Computed values

α-MgH2 [P42/mnm] (+1% uniaxial strain along [110], other dimensions held) was studied in AM05, where its elastic strain energy equals 0.333 meV atom⁻¹ and its uniaxial stress σ (positive in tension) equals 1.032 GPa.
Within MACE-MPA-0 (machine-learned potential), ordered Ba0.5Ca0.5TiO3 [P4mm] (biaxially strained by -1% in the (001) plane) is found to have an elastic strain energy of 0.642 meV atom⁻¹ and an average in-plane normal stress (+ tensile, − compressive) of -0.570 GPa.